Simulation summary

Q: What does SevenNet-0 (machine-learned potential) give for Hf3ZrO8 [Amm2]?
A: The cell volume (24 atoms) is 273.2 Å³.

Q: What does r2SCAN meta-GGA give for Pt2CoSi [Fmmm]?
A: The unit cell volume (Z = 8) is 428.9 Å³.

Q: What does spline MEAM (force field) give for alpha-Ti [P63/mmc]?
A: The conventional cell volume is 34.79 Å³, the number of atoms in the cell is 2 and the volume per atom is 17.40 Å³.

Q: What does r2SCAN meta-GGA give for AuCuIn2Te4 [I-42m]?
A: The unit cell volume is 508.4 Å³, the number of formula units Z is 2 and the volume per atom is 31.77 Å³.

Task: estimate the optB86b-vdW result for PaNS [No. 62].
Answer: unit cell volume 196.6 Å³ and number of formula units Z 4

Task: estimate the rVV10 result for SbAsSe3 [No. 12].
Answer: unit cell volume (20 atoms) 541.1 Å³ and volume per atom 27.05 Å³

Task: estimate the optB88-vdW result for AgCu2 [No. 139].
Answer: unit cell volume (Z = 2) 83.48 Å³

Task: estimate the r2SCAN meta-GGA result for TmTa3B8 [P6/mmm].
Answer: volume of the unit cell 115.0 Å³ and number of formula units Z 1

Q: What does r2SCAN meta-GGA give for ordered Zr0.5Ti0.5Pt3 [No. 194]?
A: The unit-cell volume (16 atoms) is 251.4 Å³.

Q: What does SevenNet-l3i5 (machine-learned potential) give for L21 Ni2MnSn?
A: The unit cell volume is 221.3 Å³ and the number of atoms in the cell is 16.

Q: What does PET-OMAD-S (machine-learned potential) give for dreyerite (BiVO4)?
A: The unit-cell volume is 341.1 Å³ and the number of atoms in the cell is 24.

Task: estimate the r2SCAN meta-GGA result for Cu3Ga [Fm-3m].
Answer: cell volume (Z = 4) 194.1 Å³ and volume per atom 12.13 Å³

Task: estimate the DFT-LDA result for Mo2MnS2Se4 [No. 156] (remark: not the ground state).
Answer: cell volume V (Z = 1) 167.1 Å³

Q: What does r2SCAN+rVV10 give for Y6PtTe3Se2 [No. 12]?
A: The cell volume V is 641.0 Å³ and the number of atoms in the cell is 24.

Task: estimate the TM result for Cs2KCu3As2 [R-3m].
Answer: unit cell volume (hexagonal axes, 24 atoms) 664.0 Å³ and volume per atom 27.67 Å³

Task: estimate the rigid-ion Morse (force field) result for wadsleyite-type Zn2SiO4.
Answer: unit cell volume 535.7 Å³, number of atoms in the cell 56 and volume per atom 9.566 Å³